Simulation summary

Q: What does r²SCAN+U give for K2Co(SeO4)2·2H2O (P-1)?
A: The elastic modulus c11 is 99.5 GPa, the elastic modulus c12 is 31.2 GPa, the elastic modulus c13 is 20.0 GPa, the elastic modulus c22 is 49.3 GPa, the elastic modulus c23 is 17.8 GPa and the elastic modulus c33 is 58.2 GPa.

Task: estimate the r²SCAN+rVV10 result for In4SiS4 (Cc).
Answer: elastic modulus c46 4.2 GPa

Q: What does DFT (r2SCAN) give for Sc2Mn3Al (C2)?
A: The elastic modulus c11 is 150 GPa, the elastic modulus c12 is 34.3 GPa, the elastic modulus c13 is 35.6 GPa, the elastic modulus c22 is 133 GPa, the elastic modulus c23 is 27.5 GPa and the elastic modulus c33 is 164 GPa.

Task: estimate the DFT (r2SCAN) result for Zn7Al3 (C2/m).
Answer: elastic modulus c44 6.9 GPa, elastic modulus c55 50.9 GPa, elastic modulus c66 6.1 GPa, elastic modulus c15 -18.0 GPa, elastic modulus c25 1.0 GPa and elastic modulus c35 18.2 GPa

Q: What does r²SCAN+U give for Ba3CrHf2O9 (C2/m)?
A: The elastic modulus c46 is 3.3 GPa.

Q: What does DFT (r2SCAN) give for Ba3Ag2Al9 (Immm)?
A: The elastic modulus c11 is 108 GPa, the elastic modulus c12 is 34.9 GPa, the elastic modulus c13 is 24.2 GPa, the elastic modulus c22 is 71.8 GPa, the elastic modulus c23 is 39.6 GPa and the elastic modulus c33 is 85.3 GPa.

Task: estimate the DFT (r2SCAN) result for NaAuC2 (P4/mmm).
Answer: elastic modulus c11 43.7 GPa, elastic modulus c12 14.5 GPa, elastic modulus c13 4.7 GPa, elastic modulus c33 551 GPa, elastic modulus c44 2.6 GPa and elastic modulus c66 15.9 GPa

Q: What does r²SCAN+rVV10 give for orthorhombic SiS2 (Ibam)?
A: The elastic modulus c11 is 14.6 GPa, the elastic modulus c12 is 11.5 GPa, the elastic modulus c13 is -1.3 GPa, the elastic modulus c22 is 14.3 GPa, the elastic modulus c23 is 5.1 GPa and the elastic modulus c33 is 139 GPa.